Calculated properties

formula	space group	system	functional	remark	result
orthorhombic SrAgGaAl₂	Imm2, No. 44	-	r2SCAN	-	interband ε2 (0.5 eV) 29; interband ε2 (0.75 eV) 26; interband ε2 (1 eV) 17; interband ε2 (1.25 eV) 13; interband ε2 (1.5 eV) 14; interband ε2 (2 eV) 18
rhombohedral Sc₂SnSb	R3̄m, No. 166	-	PBEsol	without LO-TO splitting	highest zone-center phonon 249 cm⁻¹
NbNi3 on AlSb(110)	-	-	r²SCAN with HSE06 band edges	this method failed its lab check	electron barrier 1.43 eV; hole barrier 0.15 eV
tetragonal ScZrPd₁₄	P4/mmm, No. 123	-	r2SCAN	-	colour CIELAB (L*) 81; colour CIELAB (a*) -4; colour CIELAB (b*) -1; colour CIELAB (C*) 4
tetragonal La₅AlS₄	I4/m, No. 87	-	HSE06	-	theoretical band gap 0.00 eV
Cs2FeCl4	I4/mmm	-	r²SCAN+U+rVV10	-	elastic constant (C11) 42.6 GPa; elastic constant (C12) 12.9 GPa; elastic constant (C13) 13.0 GPa; elastic constant (C33) 46.3 GPa; elastic constant (C44) 2.3 GPa; elastic constant (C66) 16.4 GPa
tetragonal Y₄ScS₄	I4/m, No. 87	-	r2SCAN	-	interband ε2 (3 eV) 4.8; interband ε2 (5 eV) 2.8
tetragonal Mg₂Ir₅ZnB₂	P4/mbm, No. 127	Cu incorporated on the Ir sublattice (CuIr) (14-fold site), on 1 of 20 sublattice sites	HSE06	doubtful: it includes the strain energy of another functional's geometry	substitution energy 0.73 eV
tetragonal Ba₈AuAs₅	I4̄, No. 82	-	r²SCAN+rVV10	-	energy above hull 0.0 meV/atom; cohesive energy 3.95 eV/atom; density 5.67 g/cm³; formation energy with spin-orbit coupling -1.310 eV/atom
triclinic BaBr₄	P1̄, No. 2	-	HSE06	-	theoretical least direct gap 3.01 eV; theoretical band gap with spin-orbit coupling 2.92 eV
hexagonal RbSc(SeO₃)₂	P6₃mc, No. 186	n-type carriers	r²SCAN with spin–orbit coupling	-	Seebeck coefficient at 600 K (doping 1e+18 per cm³) -792 μV/K; Seebeck coefficient at 600 K (doping 1e+19 per cm³) -593 μV/K; Seebeck coefficient at 600 K (doping 1e+20 per cm³) -395 μV/K; Seebeck coefficient at 600 K (doping 1e+21 per cm³) -198 μV/K
monoclinic RbUO₃Cl	P2₁/m, No. 11	-	r2SCAN	-	electron Frohlich coupling 29.1; hole Frohlich coupling 9.92; mean longitudinal polar phonon 37 meV
CaMnOS	Cmc21	-	r2SCAN	-	electron density of states mass 1.8 m_e; effective density of conduction states at 300 K 5.9e+19 per cm³; distance to the next conduction band of its spin 0.02 eV; hole mass 3.3 m_e; hole density of states mass 8.4 m_e; effective density of valence states at 300 K 6.1e+20 per cm³
Ag2SnSe3	Imm2	N on Se's site, site 2b at 0 0.5 0.27, in the growth that favours it most	r²SCAN+rVV10 with HSE06 band edges	-	formation energy with Fermi level at valence band top (charge 0) 3.22 eV; formation energy with Fermi level at valence band top (charge -1) 3.30 eV
monoclinic MnNbVSe₄	Cm, No. 8	-	r2SCAN	-	electrons per atom (filled shells, Se 4p) 4.6; band centre from the Fermi level (filled shells, Se 4p) -3.98 eV
monoclinic KRbAg₂ZrTe₄	P2, No. 3	-	HSE06	-	formation energy -0.91 eV per atom